{"formula": "Sr2Sc2Te5", "sg": "Immm", "xc": "DFT (r2SCAN)", "volume of the unit cell (36 atoms) [Å³]": 1140}
{"formula": "NaLaCo2O5", "sg": "No. 11", "xc": "r2SCAN+U", "cell volume V (Z = 4) [Å³]": 404.3}
{"formula": "La2O3", "sg": "No. 167", "xc": "r2SCAN+D4", "unit cell volume (hexagonal axes) [Å³]": 524.1, "number of formula units Z": 6, "volume per atom [Å³]": 17.47}
{"formula": "In3AlP3As", "sg": "No. 156", "xc": "PET-MAD-S 1.6+D3(BJ) (machine-learned potential)", "unit-cell volume [Å³]": 197.1, "number of formula units Z": 1}
{"formula": "TiOBr", "sg": "No. 59", "xc": "rev-vdW-DF2", "unit-cell volume [Å³]": 107.7, "number of atoms in the cell": 6}
{"formula": "Y4HfZr3O14", "sg": "R-3m", "xc": "SevenNet-l3i5 (machine-learned potential)", "conventional cell volume (hexagonal axes) [Å³]": 889.8, "number of formula units Z": 3, "volume per atom [Å³]": 13.48}
{"formula": "NiMo17N36", "sg": "R3m", "xc": "r2SCANh", "unit cell volume (hexagonal axes) [Å³]": 1511, "number of atoms in the cell": 162}
{"formula": "ScCoNiO4", "sg": "No. 26", "xc": "PBE+U", "unit cell volume [Å³]": 311.9, "number of formula units Z": 4}
{"formula": "Fe3Ni2", "sg": "No. 69", "xc": "MACE-MPA-0 (machine-learned potential)", "unit cell volume (20 atoms) [Å³]": 232.6}
{"formula": "Sr2EuMgSi2O8", "sg": "No. 2", "xc": "DFT (r2SCAN)", "unit-cell volume [Å³]": 357.3, "number of atoms in the cell": 28}
{"formula": "MgZn3Se3Te", "sg": "No. 38", "xc": "DFT (r2SCAN)", "volume of the unit cell [Å³]": 401.2, "number of formula units Z": 2, "volume per atom [Å³]": 25.07}
{"formula": "TbAgTe2", "sg": "P-421m", "xc": "DFT (PBEsol)", "remark": "not the ground state", "unit cell volume [Å³]": 227.2, "number of atoms in the cell": 8}
{"formula": "Mn4FeSb4", "sg": "No. 12", "xc": "DFT (r2SCAN)", "volume of the unit cell (Z = 2) [Å³]": 371.3, "volume per atom [Å³]": 20.63}
{"formula": "MnSnGe2Br8", "sg": "No. 2", "xc": "r2SCAN+U+rVV10", "cell volume (12 atoms) [Å³]": 367.1}
{"formula": "MgNbRuAl", "sg": "No. 216", "xc": "DFT-LDA", "cell volume (Z = 4) [Å³]": 238.6}
{"formula": "BaAgBr3", "sg": "No. 12", "xc": "DFT (PBEsol)", "unit cell volume [Å³]": 647.0, "number of formula units Z": 4}
{"formula": "In3Ga2AlAs6", "sg": "No. 21", "xc": "DFT (r2SCAN)", "conventional cell volume [Å³]": 612.4, "number of atoms in the cell": 24}
{"formula": "TiNbC2", "sg": "R-3m", "xc": "DFT (r2SCAN)", "volume of the conventional unit cell (hexagonal axes) [Å³]": 128.5, "number of atoms in the cell": 12, "volume per atom [Å³]": 10.71}
{"formula": "C17H9Cl2NO3Pb", "sg": "No. 2", "xc": "r2SCAN+rVV10", "cell volume (Z = 2) [Å³]": 740.5}
{"formula": "rock-salt CaSe", "sg": "Fm-3m", "xc": "PBEsol+D3", "volume of the unit cell (8 atoms) [Å³]": 199.3, "volume per atom [Å³]": 24.92}
{"formula": "Ba2Sr2Cu", "sg": "No. 123", "xc": "PET-OMat-S (machine-learned potential)", "unit cell volume (5 atoms) [Å³]": 247.8}
{"formula": "MgZn3Se4", "sg": "R3m", "xc": "CAM-B3LYP", "volume of the unit cell (hexagonal axes, 24 atoms) [Å³]": 573.6}
{"formula": "tetragonal Rb2TeBr6", "sg": "No. 87", "xc": "r2SCAN+rVV10", "unit cell volume (18 atoms) [Å³]": 613.4, "volume per atom [Å³]": 34.08}
{"formula": "LiScS2", "sg": "No. 187", "xc": "CHGNet 0.3.0 (machine-learned potential)", "cell volume [Å³]": 84.97, "number of atoms in the cell": 4}
{"formula": "Cr5Rh", "sg": "Cmmm", "xc": "DFT (r2SCAN)", "unit-cell volume [Å³]": 160.4, "number of atoms in the cell": 12, "volume per atom [Å³]": 13.37}
{"formula": "ZnF2", "sg": "No. 180", "xc": "DFT (r2SCAN)", "conventional cell volume (Z = 3) [Å³]": 203.4}
{"formula": "In4TeSeS2", "sg": "No. 156", "xc": "PET-OMAD-S+D3(BJ) (machine-learned potential)", "unit-cell volume [Å³]": 219.1, "number of atoms in the cell": 8}
{"formula": "CePd2Si2", "sg": "No. 139", "xc": "DFT (PBEsol)", "volume of the conventional unit cell [Å³]": 170.6, "number of formula units Z": 2}
{"formula": "Zr2MoN3", "sg": "No. 164", "xc": "PET-OMAD-S (machine-learned potential)", "conventional cell volume [Å³]": 66.54, "number of atoms in the cell": 6}
{"formula": "CSe2", "sg": "P42/mnm", "xc": "HSE06+D3", "cell volume [Å³]": 213.0, "number of atoms in the cell": 6}
{"formula": "Ta2Nb2Mn", "sg": "I4/mmm", "xc": "DFT (r2SCAN)", "unit-cell volume (10 atoms) [Å³]": 164.3}
{"formula": "LaAgSeS", "sg": "R-3m", "xc": "r2SCAN+rVV10", "volume of the conventional unit cell (hexagonal axes) [Å³]": 604.6, "number of atoms in the cell": 24, "volume per atom [Å³]": 25.19}